When InGa2Al3As6 in No. 157 is calculated with PBE+D3, the volume of the conventional unit cell (Z = 1) is 288.1 Å³.
We ran DFT-PBEsol on MgSiSb2 in No. 33 and found that its cell volume (16 atoms) is 481.3 Å³.
When Cs2Tl2Se3 in No. 12 is calculated with r²SCAN+rVV10, the unit-cell volume (14 atoms) is 537.7 Å³ and the volume per atom is 38.41 Å³.
We ran r²SCAN+D3(BJ) on Sn4ZrS5Se5 in P3m1 and found that its cell volume V is 367.5 Å³, its number of atoms in the cell is 15 and its volume per atom is 24.50 Å³.
We ran DFT-HSE06 on Ti2WCu in No. 225 and found that its unit cell volume is 239.7 Å³, its number of atoms in the cell is 16 and its volume per atom is 14.98 Å³.
We ran SevenNet-0 (machine-learned potential) on Sc2Al3Si2 in No. 12 and found that its cell volume V is 242.8 Å³ and its number of atoms in the cell is 14.
We ran PET-OMat-S (machine-learned potential) on Hf3Zr3N8 in No. 166 and found that its unit cell volume (hexagonal axes) is 566.4 Å³ and its number of formula units Z is 3.
We ran r²SCAN+rVV10 on Na6Si2Se7 in No. 15 and found that its volume of the unit cell is 1509 Å³ and its number of formula units Z is 4.
We ran DFT-r2SCAN on TbTiTaN4 in No. 61 and found that its cell volume (56 atoms) is 644.6 Å³.
We ran DFT (LDA) on C18H4Cl4As4S4 in No. 2 and found that its cell volume V is 495.6 Å³, its number of formula units Z is 1 and its volume per atom is 14.58 Å³.
When HfSe3 in No. 11 is calculated with HSE06+D3(BJ), the unit-cell volume (8 atoms) is 178.1 Å³ and the volume per atom is 22.26 Å³.
When CaGa2Al in No. 62 is calculated with DFT-r2SCAN, the unit cell volume is 337.3 Å³, the number of atoms in the cell is 16 and the volume per atom is 21.08 Å³.